formula; theory; remark; result
AuZn alloyed with Pd at 5 of 10 Au positions and Ga at 2 of 10 Zn positions; r2SCAN; -; "volume change on forming from the elements -5.55 %; heat of formation -0.4003 eV/atom; energy above competing phases 0.0235 eV/atom"
Ni2Zn11; r2SCAN; -; "volume change on forming from the elements -4.71 %; heat of formation -209 kJ/mol; energy above competing phases -112 kJ/mol; Young's modulus 141 GPa; bulk modulus 118 GPa; shear modulus 54 GPa"
AuAl2 with Zn on 3 of 14 Al sites; r2SCAN; -; "volume change on forming from the elements 11.5 %; heat of formation -0.409 eV/atom; energy above competing phases 0.012 eV/atom"
Pt3Sb2 crystal; r2SCAN; -; "volume change on forming from the elements -11.5 %; heat of formation -183.0 kJ/mol; energy above competing phases -17.5 kJ/mol; Young's modulus 73.8 GPa; bulk modulus 149 GPa; shear modulus 26 GPa"
Pt2In3 alloyed with Au at 2 of 8 Pt positions and Sn at 1 of 12 In positions; r2SCAN; it fails the test of stability; "volume change on forming from the elements -6.31 %; heat of formation -0.477 eV/atom; energy above competing phases 0.074 eV/atom"
AgIn2 with Bi on 2 of 16 In sites; r2SCAN; -; "volume change on forming from the elements -4.65 %; heat of formation -0.0195 eV/atom; energy above competing phases 0.024 eV/atom"
Fe3Sn2; r2SCAN; -; "volume change on forming from the elements -9.06 %; heat of formation 9.85 kJ/mol; energy above competing phases 10.0 kJ/mol"
Ag3Sn alloyed with Zn at 4 of 18 Ag positions and Ga at 1 of 6 Sn positions; r2SCAN; -; "volume change on forming from the elements -4.31 %; heat of formation 0.0212 eV/atom; energy above competing phases 0.039 eV/atom"
AuZn3 with Ag on 2 of 8 Au sites and Sn on 7 of 24 Zn sites; r2SCAN; it fails the test of stability; "volume change on forming from the elements 4.26 %; heat of formation -0.0405 eV/atom; energy above competing phases 0.093 eV/atom"
Pd8Sb3; r2SCAN; -; "volume change on forming from the elements -14.1 %; heat of formation -488 kJ/mol; energy above competing phases -7.7 kJ/mol; Young's modulus 98.0 GPa; bulk modulus 146 GPa; shear modulus 35 GPa"
Cu11Sb3 with Pb substituted for 1 of the 6 Sb atoms; r2SCAN; -; "volume change on forming from the elements -10.4 %; heat of formation 0.1004 eV/atom; energy above competing phases 0.101 eV/atom"
AgIn2 with Cu substituted for 1 of the 8 Ag atoms; r2SCAN; -; "volume change on forming from the elements -4.37 %; heat of formation -0.0383 eV/atom; energy above competing phases 0.0021 eV/atom"
Ag9In4 with Au on 7 of 36 Ag sites and Ga on 6 of 16 In sites; r2SCAN; it fails the test of stability; "volume change on forming from the elements -5.41 %; heat of formation -0.0763 eV/atom; energy above competing phases 0.041 eV/atom"
AuAl2 alloyed with Pd at 1 of 7 Au positions and Pb at 4 of 14 Al positions; r2SCAN; it fails the test of stability; "volume change on forming from the elements 7.76 %; heat of formation -0.267 eV/atom; energy above competing phases 0.15 eV/atom"
AgAl with Cu substituted for 1 of the 10 Ag atoms; r2SCAN; -; "volume change on forming from the elements -0.399 %; heat of formation -0.0166 eV/atom; energy above competing phases 0.029 eV/atom"
Ni3In with Ag substituted for 2 of the 18 Ni atoms; r2SCAN; -; "volume change on forming from the elements -11.91 %; heat of formation -0.0095 eV/atom; energy above competing phases 0.1017 eV/atom"